{"compound": "cubic MgBeSi(331)", "space_group": "#216", "method": "DFT (r2SCAN)", "surface energy [J/m²]": 1.17}
{"compound": "hexagonal LuAuSi", "space_group": "#187", "method": "DFT (r2SCAN)", "mean Bader charge (Lu) [e]": 1.72, "mean Bader charge (Au) [e]": -1.50, "mean Bader charge (Si) [e]": -0.22}
{"compound": "trigonal Bi4As2O3", "space_group": "#164", "method": "rVV10", "formation energy [eV per atom]": -0.52}
{"compound": "orthorhombic Na2LiAlAs2", "space_group": "#72", "method": "r2SCAN shifted to the HSE06 gap", "refractive index at long wavelengths": 2.69, "electronic permittivity": 7.21, "refractive index at 589 nm": 3.04, "birefringence at long wavelengths": 0.111, "birefringence at 589 nm": 0.177, "onset of direct absorption at 1 per μm [eV]": 2.32}
{"compound": "HfTaCo4", "space_group": "F-43m", "method": "DFT (r2SCAN)", "permittivity at 633 nm (ε1)": -1.1, "permittivity at 633 nm (ε2)": 32}
{"compound": "trigonal BaCdCu2P2", "space_group": "#164", "method": "DFT (PBEsol)", "formation energy [eV per atom]": -0.43}
{"compound": "rhombohedral Cd5Sn3Se8", "space_group": "#166", "system": "(0001) in-plane biaxial strain of -1.5%", "method": "DFT (PBEsol)", "lowest optical phonon at the zone centre (negative if imaginary) [cm⁻¹]": 39.68}
{"compound": "monoclinic Cu2HgSiTeS3", "space_group": "#8", "system": "Mg_Cu defect, growth conditions giving the lowest defect formation energy", "method": "r2SCAN with HSE06 band edges", "formation energy with Fermi level in mid gap [eV]": 0.58}